Computed values

Q: What does r2SCAN meta-GGA give for GaZr₆Te (I4/mmm, No. 139)?
A: The energy above the ground-state hull is 117 meV atom⁻¹, the cohesive energy is 5.28 eV/atom, the DOS at the Fermi level is 1.05 per eV per atom, the γ_bare is 19.76 mJ/(mol K²), the crystal density is 7.14 g/cm3 and the formation energy with SOC is -0.369 eV/atom.

Task: estimate the r2SCAN meta-GGA result for Ni₂Y₇Se₂ (Imm2, No. 44).
Answer: energy above the ground-state hull 29 meV atom⁻¹, cohesive energy 4.80 eV/atom, DOS at the Fermi level 0.65 per eV per atom, γ_bare 16.9 mJ/(mol K²) and crystal density 5.48 g/cm3

Task: estimate the PBEsol+DMFT result for TaNbAs2 (Pc) (remark: doubtful: differences from other cells or methods may come from unequal k-meshes, smearings or other settings).
Answer: Sommerfeld constant 0.368 mJ/(mol K²)

Q: What does r2SCAN+rVV10 give for CuTlSbTe₃ (P2₁/m, No. 11)?
A: The energy above the ground-state hull is 28 meV atom⁻¹, the cohesive energy is 2.96 eV/atom, the DOS at the Fermi level is 0.37 per eV per atom, the γ_bare is 5.28 mJ/(mol K²), the crystal density is 7.04 g/cm3 and the formation energy with SOC is -0.137 eV/atom.

Task: estimate the r2SCAN+rVV10 result for InLaBa₂S₅ (Cmc2₁, No. 36).
Answer: heat capacity at 50 K and constant volume 75.6 J/(mol K), heat capacity at 100 K and constant volume 144.9 J/(mol K), heat capacity at 200 K and constant volume 197.1 J/(mol K), heat capacity at 298 K and constant volume 211.5 J/(mol K), heat capacity at 600 K and constant volume 221.4 J/(mol K) and heat capacity at 1000 K and constant volume 223.2 J/(mol K)

Q: What does r2SCAN+rVV10 give for BiCuBa (P6̄m2, No. 187)?
A: The energy above the ground-state hull is 77 meV atom⁻¹, the cohesive energy is 3.63 eV/atom, the DOS at the Fermi level is 0.09 per eV per atom, the γ_bare is 0.60 mJ/(mol K²), the crystal density is 7.48 g/cm3 and the formation energy with SOC is -0.639 eV/atom.

Task: estimate the r2SCAN+rVV10 result for Sc₂GeTe₄ (C2/m, No. 12).
Answer: heat capacity at 50 K and constant volume 81.9 J/(mol K), heat capacity at 100 K and constant volume 135.1 J/(mol K), heat capacity at 200 K and constant volume 162.4 J/(mol K), heat capacity at 298 K and constant volume 168.7 J/(mol K), heat capacity at 600 K and constant volume 172.9 J/(mol K) and heat capacity at 1000 K and constant volume 174.3 J/(mol K)

Q: What does r2SCAN meta-GGA give for Sc₈CTe₄S₃ (R3̄m, No. 166)?
A: The energy above the ground-state hull is 50 meV atom⁻¹, the cohesive energy is 5.17 eV/atom, the DOS at the Fermi level is 0.37 per eV per atom, the γ_bare is 13.9 mJ/(mol K²), the crystal density is 4.92 g/cm3 and the formation energy with SOC is -1.555 eV/atom.

Q: What does r2SCAN, quasi-harmonic to first order, at constant pressure, with the electrons' part, if any give for LaF₃ (Pnma, No. 62)?
A: The C_P (r²SCAN, T = 300 K) is 90.0 J/(mol K).
When LaF3 (hexagonal, P-3c1) is measured, the heat capacity is 99.6 J/(mol K).

Q: What does r2SCAN meta-GGA give for In₂Sc₂S (R3̄m, No. 166)?
A: The energy above the ground-state hull is 103 meV atom⁻¹, the cohesive energy is 4.19 eV/atom, the DOS at the Fermi level is 0.56 per eV per atom, the γ_bare is 6.60 mJ/(mol K²) and the crystal density is 5.17 g/cm3.

Q: What does r2SCAN meta-GGA give for AuLaGe (P6₃mc, No. 186)?
A: The heat capacity at 50 K and constant volume is 38.7 J/(mol K), the heat capacity at 100 K and constant volume is 60.3 J/(mol K), the heat capacity at 200 K and constant volume is 70.5 J/(mol K), the heat capacity at 298 K and constant volume is 72.9 J/(mol K), the heat capacity at 600 K and constant volume is 74.4 J/(mol K) and the heat capacity at 1000 K and constant volume is 74.7 J/(mol K).

Q: What does r2SCAN+rVV10 give for PuCd₂Cs₃Br₉ (P3̄m1, No. 164)?
A: The energy above the ground-state hull is 55 meV atom⁻¹, the cohesive energy is 3.11 eV/atom, the DOS at the Fermi level is 0.28 per eV per atom, the γ_bare is 9.8 mJ/(mol K²), the crystal density is 4.90 g/cm3 and the formation energy with SOC is -1.625 eV/atom.

Q: What does PBEsol+DMFT give for InPdTi (Cmcm, No. 63)?
A: The Sommerfeld constant is 11.772 mJ/(mol K²).

Task: estimate the PBEsol+DMFT result for NbAg2Au (I4/mmm).
Answer: Sommerfeld constant 6.064 mJ/(mol K²)

Q: What does PBEsol+DMFT give for TaTiGe (I4/mmm, No. 139)?
A: The Sommerfeld constant is 4.221 mJ/(mol K²).

Q: What does PBEsol+DMFT give for V₂SiGeO₄ (R3̄m, No. 166) ((1+1) SL)?
A: The Sommerfeld constant is 34.408 mJ/(mol K²).